Calculated properties

Crystal; Symmetry; Case; Theory; Remark; Result
cubic GaP; -; substitutional N on the P site paired with substitutional O on the P site (NP–OP); DFT (r2SCAN); -; "(+/0) defect level above the top of the valence band 0.97 eV; (0/-) defect level above the top of the valence band 1.12 eV"
Y2MgZrO6; P21/c; at 300 K; DFT (r2SCAN); -; "force from third-order IFCs as % of that from second-order IFCs at classical thermal displacements 14; four-phonon scattering as a percentage of all scattering of heat-carrying phonons 11; Wigner coherence term as a percentage of total κ_L 16"
CdSe(0001) with a Be overlayer; -; -; DFT (r2SCAN); -; interface energy 1.28 J m-2
C2/c Y2SiO5(10-1) with an I4_1/amd ZrSiO4(100) overlayer; -; -; r2SCAN+rVV10; -; "ideal work of separation (W_sep) 1.71 J m-2; minimum interfacial distance 2.14 Å; interface dipole 1.49 eV"
lithium niobite (LiNbO2); -; electron carriers; HSE06 + SOC; -; "absolute Seebeck coefficient S(T = 600 K) at doping level N = 1e+18 cm⁻³ -786 μV/K; absolute Seebeck coefficient S(T = 600 K) at doping level N = 1e+19 cm⁻³ -588 μV/K; absolute Seebeck coefficient S(T = 600 K) at doping level N = 1e+20 cm⁻³ -393 μV/K; absolute Seebeck coefficient S(T = 600 K) at doping level N = 1e+21 cm⁻³ -211 μV/K"
orthorhombic SmBS3; Pna2_1; at 300 K; DFT (r2SCAN); -; "lattice thermal conductivity 1.6 W m⁻¹ K⁻¹; isotope-pure lattice thermal conductivity (LTC) 1.6 W m⁻¹ K⁻¹; lattice thermal conductivity including grain-boundary scattering (100 nm grains) 1.2 W m⁻¹ K⁻¹; thermal diffusivity α (lattice only) 0.94 mm²/s; ρc_v 1.70 MJ/(m³ K); anharmonic phonon line width in % of frequency (heat-capacity-weighted average) 2.8"
hexagonal Ba4Zn3F14; P-62m; electron carriers; HSE06 + SOC; -; "(PF/τ)_max (300 K) 3.1 ×10¹⁰ W/(m K² s); (PF/τ)_max (600 K) 8.5 ×10¹⁰ W/(m K² s); (PF/τ)_max (900 K) 15 ×10¹⁰ W/(m K² s)"
Rb2S2; Immm; at 300 K; r2SCAN+rVV10; -; "frequency below which phonons contribute 50% of κ_L in 100 nm grains 35 cm^-1; frequency below which phonons contribute 90% of κ_L in 100 nm grains 61 cm^-1"
monoclinic Mg2Ge2P3As; C2; -; DFT (r2SCAN); doubtful; average electron effective mass 0.40 m_0
rhombohedral Sc2CF2; R-3m; -; r2SCAN+rVV10; -; "1L electron affinity 3.70 eV; layer thickness between outermost atomic planes 4.78 Å; layer strain upon isolation from the bulk 0.0 %; center-to-center distance between adjacent layers in the bulk 7.05 Å; minimum interatomic separation between neighbouring layers 2.95 Å"
MnGaTaO6; P42nm; -; r2SCAN+U; -; "average Bader volume per Mn atom 6.7 Å^3; average Bader volume per Ga atom 6.9 Å^3; average Bader volume per Ta atom 8.9 Å^3; average Bader volume per O atom 11.7 Å^3"
monoclinic Ca2ScAgS4; P2/m; +1.2% uniaxial strain along [100]; DFT (PBEsol); -; "hole conductivity effective mass (directional harmonic mean) 0.529 m_0; strain energy 0.780 meV/atom; uniaxial stress σ (positive in tension) 1.099 GPa"
tetragonal Zr3Zn4Se; I4/mcm; -; DFT (r2SCAN); -; "average Bader charge of Zr 1.42 e; average Bader charge of Zn -0.71 e; average Bader charge of Se -1.41 e"
trigonal SrMg2As2; P-3m1; -; DFT (r2SCAN); -; "calculated density 3.79 g/cm^3; signed distance to the hull of all other phases (positive above) -125 meV/atom; cohesion energy 3.35 eV per atom"
orthorhombic HoCoGe; Pnma; -; DFT (r2SCAN); -; "rate of change of the top mode's frequency with pressure 4.8 cm-1/GPa; mode Grüneisen parameter of the highest-frequency phonon 1.87; smallest Gruneisen parameter of phonon modes at 50 cm-1 and above 0.4; bulk modulus of elasticity 86 GPa"
orthorhombic Sr2Zn3Sn5; Ibam; -; DFT (r2SCAN); -; ΔE_f -0.33 eV per atom
tetragonal SrPdSn3; I4mm; -; DFT (r2SCAN); -; "average Bader charge of Sr 1.42 e; average Bader charge of Pd -0.94 e; average Bader charge of Sn -0.16 e"
ScZr2Co2; P4/mbm; -; DFT (r2SCAN); -; "Sc 3d electron count per atom (filled states) 1.8; centre of gravity of the occupied Sc 3d states with respect to the Fermi energy -1.53 eV; Zr 4d electron count per atom (filled states) 3.3; centre of gravity of the occupied Zr 4d states with respect to the Fermi energy -1.96 eV; Co 3d electron count per atom (filled states) 7.8; centre of gravity of the occupied Co 3d states with respect to the Fermi energy -2.04 eV"
hexagonal Tc3Pt; P6_3/mmc; -; DFT (r2SCAN); -; density of states at the Fermi energy 0.34 per eV per atom
Y2NiIr3P4; P-4m2; -; DFT (r2SCAN); -; "zz component of the Y electric-field-gradient tensor in its principal axis system 1.06 ×10²¹ V/m²; EFG asymmetry parameter η at the Y site 0.66; zz component of the Ni electric-field-gradient tensor in its principal axis system 1.45 ×10²¹ V/m²; EFG asymmetry parameter η at the Ni site 0.00; Ni NQCC (absolute value) 5.69 MHz; max. NQR freq. (Ni) 2.84 MHz"
CaAlF5; P212121; -; DFT (r2SCAN); -; effective mass of holes in the a direction 3.8 m_0
rhombohedral Cu2Fe3PdO8; R-3m; -; r2SCAN+U; -; calculated VBM-to-CBM gap of the insulating spin channel 1.07 eV
rhombohedral K4La3PuO8; R-3m; -; r2SCAN+U; -; Pu spin moment magnitude (with SOC) 4.27 Bohr magnetons
TlAgTeO3; Iba2; -; r2SCAN and r2SCAN+rVV10; signs depend on the cell's orientation; "ionic contribution to the Pockels coefficient r13 -0.74 pm/V; ionic contribution to the Pockels coefficient r23 -1.59 pm/V; ionic contribution to the Pockels coefficient r42 -1.52 pm/V; ionic contribution to the Pockels coefficient r51 -0.27 pm/V; ionic contribution to the Pockels coefficient r33 0.36 pm/V"